DFT results

According to r²SCAN+rVV10, Ag2SiS3 (space group P2_1/c, monoclinic) has a cell volume V of 502.3 Å³ and a number of formula units Z of 4. According to revPBE, β-MgMoO4 (space group C2/m, monoclinic) has a conventional cell volume (48 atoms) of 688.3 Å³. According to r2SCAN, ZnBeTe2 (space group I-42d) has a unit cell volume of 406.9 Å³ and a number of atoms in the cell of 16. At the MACE-MPA-0 (machine-learned potential) level, AlPd2Cu (space group Fm-3m, cubic) shows a cell volume of 223.6 Å³, a number of formula units Z of 4 and a volume per atom of 13.97 Å³. According to PET-OMat-S (machine-learned potential), Ruddlesden-Popper Sr2MoO4 has a conventional cell volume (14 atoms) of 209.0 Å³. At the r2SCAN level, ScTi3S4 (space group P-6m2, hexagonal) shows a volume of the conventional unit cell (Z = 1) of 125.0 Å³. According to r2SCAN, K2CdCl2Br2 (space group I4/mmm) has a cell volume of 444.3 Å³ and a number of atoms in the cell of 14. At the MS0 level, Pt2InZn (space group Pmmm, orthorhombic) shows a cell volume (4 atoms) of 62.12 Å³ and a volume per atom of 15.53 Å³.